YCrNbO7 in R3m; r2SCAN+rVV10; unit-cell volume (hexagonal axes): 475.8 Å³; number of formula units Z: 3
VO2 in P21/c; DFT (PBE); unit-cell volume: 113.3 Å³; number of formula units Z: 4
LaSi2NbO8 in I-4m2; DFT (PBE); unit-cell volume: 291.0 Å³; number of formula units Z: 2
PbCdSSe in P-6m2; PBE+D3(BJ); unit-cell volume: 257.9 Å³; number of formula units Z: 2
Li3BiS4 in I-42m; r2SCAN meta-GGA; unit-cell volume (Z = 2): 359.2 Å³
cadmium metastannate in R32; DFT (PBE); unit-cell volume (hexagonal axes, Z = 6): 403.9 Å³
fluorite-type PtGa2 in Fm-3m; PET-MAD-S 1.6 (machine-learned potential); unit-cell volume (12 atoms): 210.5 Å³
Rb3KI8 in Cm; PET-OMAD-S (machine-learned potential); unit-cell volume: 1158 Å³; number of formula units Z: 2; volume per atom: 48.25 Å³
Pt2Au in I4/mmm; SCAN+rVV10; unit-cell volume (6 atoms): 92.63 Å³
Li2ZnTeS in P3m1; r2SCAN meta-GGA; unit-cell volume (Z = 1): 101.6 Å³
BaYSi4N7 in P63mc; r2SCAN+rVV10; unit-cell volume (26 atoms): 312.0 Å³
ZrNb2Mo3 in P4/mmm; r2SCAN+SOC; unit-cell volume (6 atoms): 103.7 Å³